Simulation summary

Pb2ZrS4 in Pbam, orthorhombic was studied in r²SCAN+rVV10, where its total spin moment per formula unit equals 0.00 μB.

Hf2NbV6 in I4_1/amd, tetragonal was studied in PBE, where its magnetic moment equals 0.00 μB per formula unit.

PdPtNi2 in R-3m was studied in PBEsol (remark: another spin order may be lower), where its net magnetic moment equals 2.03 μB per formula unit.

Ca2RhZnO6 in C2/m, monoclinic was studied in PBEsol+SOC (remark: other calculations of this phase find no net moment), where its net moment per formula unit equals 2.60 μB.

Within r2SCAN, CuAl5Se8 in F-43m, cubic is found to have a total spin moment of 0.00 μB/formula unit.

CuInO3 in R3c, rhombohedral was studied in r²SCAN+U, where its magnetic moment equals 0.00 μB/formula unit.

Within PBE, Mn2Al3Si in C2, monoclinic is found to have a net moment of 1.00 μB/formula unit.

Within PBEsol, Eu2O2S in P-3m1, trigonal is found to have a magnetic moment per formula unit of 12.0 μB.

Within r2SCAN, RbZnF3 in P63/mmc is found to have a total magnetic moment of 0.00 μB per formula unit.

CsAgI2 in Cmcm was studied in r²SCAN+rVV10, where its net magnetic moment equals 0.00 μB per formula unit.

Mn2SeTe in Cm, monoclinic was studied in PBEsol, where its magnetic moment equals 0.00 μB per formula unit.

ZnSeO3 in Pnma was studied in PBE, where its net magnetic moment equals 0.00 μB/formula unit.

IrIn2 in Fddd, orthorhombic was studied in r2SCAN, where its net moment per formula unit equals 0.00 μB.

KHf4N5 in R-3m, rhombohedral was studied in PBEsol, where its net moment per formula unit equals 0.00 μB.

KCaCl3 in Pm-3m, cubic was studied in HSE06, where its magnetic moment equals 0.00 μB per formula unit.

Cs4BeGa3Ti3O12(AsO4) in P1, triclinic was studied in HSE06, where its net moment per formula unit equals 0.00 μB.

KNpF4 in Cmmm was studied in r2SCAN, where its total magnetic moment equals 0.00 μB/formula unit.

Sr3Zr2O7 in I4/mmm, tetragonal was studied in r²SCAN+rVV10, where its net magnetic moment equals 0.00 μB/formula unit.

Within r2SCAN, Ca2Fe7O11 in C2/m, monoclinic is found to have a total magnetic moment of 0.00 μB/formula unit.

Within r²SCAN+U, K2CeMnO4 in P2/m, monoclinic is found to have a magnetic moment of 0.00 μB per formula unit.

FeCoW2O8 in P2, monoclinic was studied in PBE (remark: another spin order may be lower), where its net moment equals 7.00 μB/formula unit.

Within r2SCAN, Pa3Te in Pm-3m, cubic is found to have a magnetic moment of 0.00 μB/formula unit.

Within r²SCAN+rVV10, La2BeN2 in I4/mmm is found to have a net moment of 0.1 μB/formula unit.

Sr2Au2GaSi in P-6m2, hexagonal was studied in r2SCAN, where its total spin moment per formula unit equals 0.00 μB.